First-principles data

Crystal	Space group	Case	Functional	Lowest optical-branch frequency at the BZ center (negative for an imaginary mode) [1/cm]
orthorhombic La2RuP (lanthanum ruthenium phosphide)	Amm2	-	GGA-PBEsol	67.94
tetragonal Mg4GeSe5	I4/m	+1.5% biaxial strain in the (001) plane	GGA-PBEsol	76.53
cubic ScPdNi4 intermetallic	F-43m	-	GGA-PBEsol	122.5
rhombohedral ZnLaAsO	R-3m	-	MACE-MPA-0 (machine-learned potential)	62.23